DFT results

1. Ga4GeSb2Se (I-42m): HSE complexity factor of the electrons in HSE06 1.1, electron mass in HSE06, in the lightest direction 0.10 mₑ, electron mass in HSE06, in the heaviest direction 0.10 mₑ, least vertical distance from the electrons' band to the next, near its edge, in HSE06 0.97 eV, assured complexity factor of the electrons in HSE06 0.8, assured density-of-states mass of the electrons in HSE06 0.05 mₑ
2. ordered ZnSe<sub>0.8</sub>S<sub>0.2</sub> (No. 160): HSE complexity factor of the electrons in HSE06 0.9, electron mass in HSE06, in the lightest direction 0.16 mₑ, electron mass in HSE06, in the heaviest direction 0.16 mₑ, least vertical distance from the electrons' band to the next, near its edge, in HSE06 0.99 eV, assured complexity factor of the electrons in HSE06 0.9, assured density-of-states mass of the electrons in HSE06 0.15 mₑ
3. CaIn<sub>2</sub>O<sub>4</sub> (No. 227): HSE complexity factor of the electrons in HSE06 1, electron mass in HSE06, in the lightest direction 0.33 mₑ, electron mass in HSE06, in the heaviest direction 0.33 mₑ, assured complexity factor of the electrons in HSE06 1, assured density-of-states mass of the electrons in HSE06 0.32 mₑ, least vertical distance from the electrons' band to the next, near its edge, in HSE06, up to 5 eV 3.58 eV